BaPd3O6 (C2/m, No. 12) by r2SCAN+rVV10 -> volume of the conventional unit cell (Z = 2) 303.2 Å³, volume per atom 15.16 Å³
InAuPdCu (P3m1) by SevenNet-0 (machine-learned potential) -> volume of the conventional unit cell (4 atoms) 78.25 Å³
TiNbMoGe (P4mm, No. 99) by AM05 -> volume of the conventional unit cell (4 atoms) 62.61 Å³, volume per atom 15.65 Å³
CuPd4In (Cmmm) by PBEsol -> volume of the conventional unit cell 177.3 Å³, number of formula units Z 2
Ca2NiRhSn2 (Pmc2_1, No. 26) by r²SCAN -> volume of the conventional unit cell (Z = 2) 256.1 Å³
ThSnSe3 (P2_1/m, No. 11) by HSE06 -> volume of the conventional unit cell 283.2 Å³, number of formula units Z 2, volume per atom 28.32 Å³
CuInSn (F-43m, No. 216) by PBEsol -> volume of the conventional unit cell 252.6 Å³, number of formula units Z 4
Sr3Al2As4 (C2/c, No. 15) by r2SCANh -> volume of the conventional unit cell (36 atoms) 968.4 Å³
Ni9Ga2Ge (P-3m1, No. 164) by HSE06 (remark: doubtful) -> volume of the conventional unit cell (12 atoms) 135.6 Å³
NaH (Pm-3m, No. 221) by r²SCAN -> volume of the conventional unit cell (Z = 1) 25.22 Å³, volume per atom 12.61 Å³
CdAs2 (I4_122, No. 98) by r²SCAN -> volume of the conventional unit cell 305.1 Å³, number of formula units Z 4, volume per atom 25.43 Å³
Ca3CePd4 (P4/mmm) by SOGGA -> volume of the conventional unit cell 168.6 Å³, number of formula units Z 1
TiSiO4 (F-43m, No. 216) by PBE -> volume of the conventional unit cell 503.6 Å³, number of atoms in the cell 24
KPb2IO6 (P21/c) by r²SCAN -> volume of the conventional unit cell (Z = 2) 324.0 Å³, volume per atom 16.20 Å³
BaAu2Si (P6_3/mmc, No. 194) by PET-OMAD-S (machine-learned potential) -> volume of the conventional unit cell 192.7 Å³, number of formula units Z 2, volume per atom 24.09 Å³
Y3AlN4 (P3m1) by PET-OMAD-S (machine-learned potential) -> volume of the conventional unit cell 126.3 Å³, number of formula units Z 1
Cu16Cd7Sn8WTe16S16 (Cm, No. 8) by r2SCAN+rVV10 -> volume of the conventional unit cell (Z = 2) 3200 Å³
Co6CuAg (Pmm2, No. 25) by CHGNet 0.3.0 (machine-learned potential) -> volume of the conventional unit cell (8 atoms) 95.88 Å³
BaBiO2Cl (Cmcm) by revPBE -> volume of the conventional unit cell 490.7 Å³, number of formula units Z 4
Pt4GeSi3 (P21/m) by TPSS -> volume of the conventional unit cell (16 atoms) 247.0 Å³
AlIn2GaN4 (P-42m, No. 111) by LDA -> volume of the conventional unit cell 102.6 Å³, number of formula units Z 1, volume per atom 12.82 Å³
RhIn2 (Fddd, No. 70) by PBEsol -> volume of the conventional unit cell 922.0 Å³, number of atoms in the cell 48, volume per atom 19.21 Å³
SrSc3As3 (C2/m, No. 12) by r²SCAN -> volume of the conventional unit cell (Z = 4) 662.8 Å³
InGaAsSb (Pmm2, No. 25) by PET-MAD-S 1.6 (machine-learned potential) -> volume of the conventional unit cell 114.4 Å³, number of formula units Z 1
In3GaAl4Sb3As5 (Pm, No. 6) by HSE06 -> volume of the conventional unit cell 435.0 Å³, number of formula units Z 1
Ti3Si (Fm-3m, No. 225) by PBEsol -> volume of the conventional unit cell 240.1 Å³, number of atoms in the cell 16
Cu5PtNi2 (I4/mmm) by vdW-DF3-opt1 -> volume of the conventional unit cell (16 atoms) 185.9 Å³
Hf7Mn2 (C2/m, No. 12) by PBEsol -> volume of the conventional unit cell 336.5 Å³, number of formula units Z 2, volume per atom 18.69 Å³
Lu3AgGa2 (P4/mmm) by r²SCAN -> volume of the conventional unit cell (Z = 1) 128.0 Å³
ZrGe2SiO8 (Cmmm, No. 65) by SevenNet-l3i5 (machine-learned potential) -> volume of the conventional unit cell (24 atoms) 244.1 Å³, volume per atom 10.17 Å³
SnSi2 (I4_1/amd, No. 141) by GFN1-xTB (tight binding) -> volume of the conventional unit cell (Z = 4) 300.2 Å³
GaAl3Sb3As (Pm) by PET-MAD-S 1.6 (machine-learned potential) -> volume of the conventional unit cell 221.3 Å³, number of formula units Z 1